With SevenNet-l3i5 (machine-learned potential), we obtain for tetragonal NiCuAl$_4$ [P4/mmm, tetragonal] a unit cell volume of 95.17 Å³ and a number of atoms in the cell of 6.

Calculations on monoclinic La$_4$Te$_2$Se$_2$HF$_3$ [Cm, monoclinic] with hybrid DFT (HSE06) yield a unit cell volume of 536.8 Å³ and a number of formula units Z of 2.

Calculations on triclinic Sr$_3$Co$_2$O$_7$ [P$\bar{1}$, triclinic] with r2SCAN+U yield a unit cell volume of 209.3 Å³ and a number of atoms in the cell of 12.

With hybrid DFT (HSE06), we obtain for monoclinic GeSiTe$_3$ [C2, monoclinic] a unit cell volume (Z = 4) of 725.4 Å³ and a volume per atom of 36.27 Å³.

With DFT (r2SCAN), we obtain for tetragonal K$_2$Ta$_2$O$_5$ [P4$_2$/mmc, tetragonal] a unit cell volume (Z = 4) of 507.2 Å³.

Calculations on tetragonal SrCu$_5$In [I$\bar{4}$m2, tetragonal] with DFT (r2SCAN) yield a unit cell volume (14 atoms) of 229.0 Å³.

Calculations on Bi8Te3 [R-3m] with DFT (r2SCAN) yield a unit cell volume (hexagonal axes) of 1193 Å³, a number of formula units Z of 3 and a volume per atom of 36.16 Å³.

With r2SCAN+U, we obtain for triclinic Cu$_2$Fe$_3$P$_6$TeO$_{24}$ [P1, triclinic] a unit cell volume (Z = 1) of 444.6 Å³ and a volume per atom of 12.35 Å³.

With PET-OMat-S (machine-learned potential), we obtain for monoclinic Fe$_2$GaAs [P2$_1$, monoclinic] a unit cell volume of 102.8 Å³ and a number of formula units Z of 2.

Calculations on CaBi2TeSe3 [P3m1] with DFT (r2SCAN) yield a unit cell volume (Z = 9) of 1922 Å³ and a volume per atom of 30.51 Å³.

With PET-OMat-S (machine-learned potential), we obtain for hexagonal Pt$_7$Pd$_2$ [P$\bar{6}$2m, hexagonal] a unit cell volume of 141.1 Å³ and a number of formula units Z of 1.

With DFT (r2SCAN), we obtain for ScO [R-3m] a unit cell volume (hexagonal axes) of 170.7 Å³ and a number of formula units Z of 6.

Calculations on orthorhombic RbTe [Pbam, orthorhombic] with DFT (r2SCAN) yield a unit cell volume of 322.8 Å³, a number of atoms in the cell of 8 and a volume per atom of 40.35 Å³.

With hybrid DFT (HSE06), we obtain for monoclinic AgBi$_5$Nb$_4$O$_{18}$ [Cm, monoclinic] a unit cell volume (Z = 2) of 773.4 Å³ and a volume per atom of 13.81 Å³.

With r2SCAN0, we obtain for tetragonal Mg$_{15}$NiO$_{16}$ [P4$_2$/mmc, tetragonal] a unit cell volume of 596.5 Å³, a number of formula units Z of 2 and a volume per atom of 9.320 Å³.

With DFT (PBEsol), we obtain for orthorhombic WTa$_2$Mo$_3$ [Cmm2, orthorhombic] a unit cell volume of 193.1 Å³ and a number of atoms in the cell of 12.